crystal & space group & case & method & result \\
\hline
La$_{2}$Ti$_{2}$SiO$_{9}$ & C2/m, No. 12 & - & r2SCAN & ρ$_{calc}$ 5.18 g cm⁻³ \\
Nb$_{2}$VW$_{2}$Mo$_{4}$ & C2/m, No. 12 & - & r2SCAN & C$_{11}$ 374 GPa; C$_{12}$ 158 GPa; C$_{13}$ 215 GPa; C$_{22}$ 437 GPa; C$_{23}$ 158 GPa; C$_{33}$ 381 GPa \\
VNi$_{2}$Ga & I4/mmm, No. 139 & (100)-oriented surface, 7.8 Å thick layer & LDA & electronic density of states near the Fermi level (within about 0.2 eV) 1.009 states/eV per atom \\
Zn$_{2}$GeSiAs$_{4}$ & I$\bar{4}$, No. 82 & - & HSE06 + spin-orbit coupling & S (undoped, 900 K) -222 μV/K \\